Calculated properties

## Be2Al3BS8 (space group P1)
r2SCAN results
net magnetic moment: 0.0 μB/atom

## C10H6Cl4O2P2 (space group P21)
r²SCAN+rVV10 shifted to the HSE06 gap results
onset of direct absorption at 1 per μm: 3.64 eV
calculated onset above band gap: 0.02 eV
onset of direct absorption at 10 per μm: 3.65 eV
direct absorption at 589 nm: 0.00 per μm
efficiency of an ideal solar cell 0.5 μm thick by direct absorption: 0.7 %

## Ga2PtNiN (space group P4/mmm), at 10 GPa
SevenNet-0 (machine-learned potential) results
volume: 12 Å³/atom

## BGGSe (space group P1), at 300 K
r²SCAN+rVV10 results
cubic forces at classical thermal displacements percent of harmonic: 18
four phonon percent of heat carrying phonons scattering: 13
tunnelling percent of conductivity: 15

## Zn3Se2S (space group Cc), Al substitutional on Zn, site 4a at 0.0 0.24 0.51, in the growth that favours it most
r²SCAN with HSE06 band edges results
formation energy with Fermi level in mid gap: -0.14 eV

## Zr3Au4 (space group I4/mmm)
r2SCAN results
states at the Fermi level per eV per atom of its element (Zr 4d): 0.68
states at the Fermi level per eV per atom of its element (Au 5d): 0.060

## ordered GeSe0.5S0.5 (space group Pmc21)
r²SCAN+rVV10 and r²SCAN results
mean longitudinal polar phonon: 29 meV

## AgCrTiS4 (space group I212121), at 300 K
r2SCAN results
median free path (heat carriers): 24 nm
median speed (heat carriers): 2.2 km/s
median lifetime (heat carriers): 10 ps

## CsFeVSe3 (space group P21/m)
r2SCAN results
formation energy: -1.0 eV/atom

## BiTe2 (space group C2/m)
r²SCAN+D4 results
formation energy: -0.2 eV/atom

## Nb5RuIr4 (space group P4/mmm)
r2SCAN results
unscreened plasma energy of free electrons: 6.92 eV
least unscreened plasma energy over polarisations: 5.79 eV
lowest plasmon: 13.06 eV
sunlight absorbed by an opaque piece: 35 %
daylight through a 10 nm film: 13 %
width of hyperbolic range: 0.00 eV

## Bi4As3S (space group Pm)
r2SCAN results
width of the hyperbolic range of photon energy: 0.00 eV
chroma C*: 1
lightness L*: 90
redness a*: -1
yellowness b*: -1
least plasma energy over polarisations: 3.48 eV

## cubic CdS(111)B with an AlAs(111)A overlayer, coincidence cell 3
r²SCAN+rVV10 with HSE06 band edges results
remark: not checked against measurements
valence offset (film less substrate): 0.71 eV
conduction offset (film less substrate): 0.58 eV

## Mg6PtAg2 (space group P-3m1)
r2SCAN results
nearest neighbours (Mg–Pt): 2.64 Å
nearest neighbours (Mg–Ag): 2.76 Å

## MgPtSi (space group Pnma)
r2SCAN results
formation energy: -0.8 eV/atom

## Y4Ga2Ge5 (space group P2/m)
r2SCAN results
elastic constant (C44): 62.1 GPa
elastic constant (C55): 52.3 GPa
elastic constant (C66): 66.9 GPa
elastic constant (C15): 2.8 GPa
elastic constant (C25): -2.7 GPa
elastic constant (C35): 1.5 GPa